Simulation summary

Crystal; Space group; Theory; Remark; Average vF [10⁵ m/s]
orthorhombic ordered Ba0.5Sr0.25Ca0.25; Cmmm; rSCAN; doubtful; 2.460